First-principles data

* Pb3SiO6 [R-3]: MACE-MPA-0 (machine-learned potential) lowest optical phonon at the zone centre (negative if imaginary) 68.44 cm⁻¹
* HfCa$_{2}$S$_{4}$ [#65], free carriers (electrons): r2SCAN + spin-orbit coupling Seebeck coefficient at 300 K (doping 1e+18 per cm³) -478 μV/K, Seebeck coefficient at 300 K (doping 1e+19 per cm³) -286 μV/K, Seebeck coefficient at 300 K (doping 1e+20 per cm³) -130 μV/K, Seebeck coefficient at 300 K (doping 1e+21 per cm³) -50 μV/K
* LaPt2Ag2 [I4/mmm]: r2SCAN reflectance (450 nm) 43 %, reflectance (550 nm) 50 %, reflectance (633 nm) 50 %, reflectance (650 nm) 50 %
* InMgSm [#189]: HSE06 undoped conductivity over relaxation time (300 K) 52 ×10¹⁸ per Ω m s, undoped conductivity over relaxation time (600 K) 52 ×10¹⁸ per Ω m s, undoped conductivity over relaxation time (900 K) 53 ×10¹⁸ per Ω m s
* Sn$_{2}$In$_{3}$RhY$_{3}$ [#189]: r2SCAN wavelength (dip in reflectance) 440 nm, reflectance (dip in reflectance) 47 %
* Ti3Mo [I4/mmm]: PET-MAD-S 1.6 (machine-learned potential) volume 16.5 Å³ per atom
* SnHgAg$_{2}$Te$_{2}$S$_{2}$ [#42]: r2SCAN+rVV10 nearest neighbours (Sn–S) 2.46 Å, nearest neighbours (Ag–S) 2.51 Å, nearest neighbours (Hg–S) 2.67 Å, nearest neighbours (Sn–Te) 2.75 Å
* AmKRb$_{2}$Cl$_{6}$ [#166]: HSE06 computed least direct gap 3.12 eV
* FrAuH3 [I4/mmm]: r2SCAN nearest neighbours (Au–H) 1.64 Å, nearest neighbours (Fr–H) 3.34 Å
* WTi [#65]: r2SCAN density 12.02 g/cm³, energy above competing phases 68 meV/atom, cohesive energy 6.31 eV/atom
* Pb5O4(SO4) [P21/c], O vacancy, site 4e at 0.14 0.67 0.21: r2SCAN with HSE06 band edges (remark: further charges may be stable) zero phonon line (hole capture at charge 0) 2.10 eV, relaxation energy (hole capture at charge 0) 0.67 eV, mean phonon energy (hole capture at charge 0) 36 meV, classical barrier to nonradiative capture (hole capture at charge 0) 0.76 eV, emission peak if radiative (hole capture at charge 0) 1.43 eV, emission width at 300 K (hole capture at charge 0) 0.47 eV
* CuGaMo2O8 [C2/c]: r2SCAN shear modulus 58.8 GPa, Young's modulus 158 GPa, Poisson ratio 0.34, density 5.92 g/cm³, hydrostatic bulk modulus 164 GPa, universal anisotropy index 0.49